When a neutral vacancy on the N sublattice in ZrTiN$_{2}$ (space group P4/mmm) is calculated with r2SCAN, the change in net magnetic moment per vacancy is 0.00 μB.